r2SCAN meta-GGA run on melt-quenched amorphous Ni45Hf31P24 (remark: a learned potential made the glass; not converged) finished: thermopower at 300 K = 2.5 μV/K